Computed values

DFT (r2SCAN) gives La6RuRh2Pt (R3) an interband ε2 (0.5 eV) of 47, an interband ε2 (0.75 eV) of 32, an interband ε2 (1 eV) of 31, an interband ε2 (1.25 eV) of 28, an interband ε2 (1.5 eV) of 24 and an interband ε2 (2 eV) of 18. DFT (r2SCAN) gives Ca2Ir2AlSn3 (Cm) an interband ε2 (3 eV) of 12 and an interband ε2 (5 eV) of 7.3. DFT (r2SCAN) gives BaYCo4P4 (P4/mmm) an interband ε2 (0.5 eV) of 34, an interband ε2 (0.75 eV) of 34, an interband ε2 (1 eV) of 29, an interband ε2 (1.25 eV) of 19, an interband ε2 (1.5 eV) of 14 and an interband ε2 (2 eV) of 12. DFT (r2SCAN) gives La6Ru2Ag (C2/m) an interband ε2 (0.5 eV) of 84, an interband ε2 (0.75 eV) of 62, an interband ε2 (1 eV) of 39, an interband ε2 (1.25 eV) of 33, an interband ε2 (1.5 eV) of 24 and an interband ε2 (2 eV) of 22. DFT (r2SCAN) gives PtGa2Al6 (Immm) an interband ε2 (0.5 eV) of 45, an interband ε2 (0.75 eV) of 24, an interband ε2 (1 eV) of 16, an interband ε2 (1.25 eV) of 18, an interband ε2 (1.5 eV) of 16 and an interband ε2 (2 eV) of 22. DFT (r2SCAN) predicts that Co2NiAl (I-4m2) has an interband ε2 (0.5 eV) of 21, an interband ε2 (0.75 eV) of 16, an interband ε2 (1 eV) of 9.5, an interband ε2 (1.25 eV) of 12, an interband ε2 (1.5 eV) of 16 and an interband ε2 (2 eV) of 16. DFT (r2SCAN) gives LaLuNi2Si4 (Amm2) an interband ε2 (0.5 eV) of 50, an interband ε2 (0.75 eV) of 25, an interband ε2 (1 eV) of 18, an interband ε2 (1.25 eV) of 19, an interband ε2 (1.5 eV) of 17 and an interband ε2 (2 eV) of 17. DFT (r2SCAN) predicts that Ti4Al2CO (P-3m1) has an interband ε2 (3 eV) of 12 and an interband ε2 (5 eV) of 13. DFT (r2SCAN) gives Ca5Rh3 (P63/mcm) an interband ε2 (3 eV) of 11 and an interband ε2 (5 eV) of 3.3. DFT (r2SCAN) predicts that Y2Ir3Si (P63/mmc) has an interband ε2 (3 eV) of 19 and an interband ε2 (5 eV) of 8.2. DFT (r2SCAN) gives NiCuSn2 (P-3m1) an interband ε2 (0.5 eV) of 59, an interband ε2 (0.75 eV) of 35, an interband ε2 (1 eV) of 28, an interband ε2 (1.25 eV) of 20, an interband ε2 (1.5 eV) of 18 and an interband ε2 (2 eV) of 21. DFT (r2SCAN) predicts that Sc6P3TeS2 (C2/m) has an interband ε2 (0.5 eV) of 13, an interband ε2 (0.75 eV) of 4.2, an interband ε2 (1 eV) of 4.4, an interband ε2 (1.25 eV) of 4.7, an interband ε2 (1.5 eV) of 3.6 and an interband ε2 (2 eV) of 5.6. DFT (r2SCAN) predicts that MgGa4 (Imma) has an interband ε2 (0.5 eV) of 177, an interband ε2 (0.75 eV) of 109, an interband ε2 (1 eV) of 79, an interband ε2 (1.25 eV) of 54, an interband ε2 (1.5 eV) of 38 and an interband ε2 (2 eV) of 23. DFT (r2SCAN) predicts that Ti5Mn4Al (P4/mmm) has an interband ε2 (3 eV) of 25 and an interband ε2 (5 eV) of 9.1. DFT (r2SCAN) gives Ca4PdCu3 (Pmm2) an interband ε2 (3 eV) of 5.7 and an interband ε2 (5 eV) of 3.5. r²SCAN+rVV10 gives CaInBi2 (P4/mmm) an interband ε2 (0.5 eV) of 71, an interband ε2 (0.75 eV) of 56, an interband ε2 (1 eV) of 53, an interband ε2 (1.25 eV) of 39, an interband ε2 (1.5 eV) of 21 and an interband ε2 (2 eV) of 13. DFT (r2SCAN) gives Al2CrS4 (Fd-3m) an interband ε2 (3 eV) of 1.7 and an interband ε2 (5 eV) of 7.8. DFT (r2SCAN) predicts that MnCoPtZn (F-43m) has an interband ε2 (3 eV) of 16 and an interband ε2 (5 eV) of 6.6. DFT (r2SCAN) gives Sr3Mg4Ga4 (Immm) an interband ε2 (0.5 eV) of 44, an interband ε2 (0.75 eV) of 28, an interband ε2 (1 eV) of 19, an interband ε2 (1.25 eV) of 14, an interband ε2 (1.5 eV) of 16 and an interband ε2 (2 eV) of 28. DFT (r2SCAN) predicts that CaNiIn (Pnma) has an interband ε2 (3 eV) of 8.4 and an interband ε2 (5 eV) of 3.8. DFT (r2SCAN) predicts that LaCo3Ga2 (P6/mmm) has an interband ε2 (3 eV) of 14 and an interband ε2 (5 eV) of 7.6. DFT (r2SCAN) gives LaYRh2In4 (Amm2) an interband ε2 (3 eV) of 15 and an interband ε2 (5 eV) of 8.7. DFT (r2SCAN) predicts that Zr2Pt9Bi (P4/mmm) has an interband ε2 (0.5 eV) of 18, an interband ε2 (0.75 eV) of 20, an interband ε2 (1 eV) of 34, an interband ε2 (1.25 eV) of 32, an interband ε2 (1.5 eV) of 34 and an interband ε2 (2 eV) of 38. DFT (r2SCAN) gives CaRh2GeSi (P4/nmm) an interband ε2 (0.5 eV) of 76, an interband ε2 (0.75 eV) of 62, an interband ε2 (1 eV) of 43, an interband ε2 (1.25 eV) of 32, an interband ε2 (1.5 eV) of 28 and an interband ε2 (2 eV) of 12.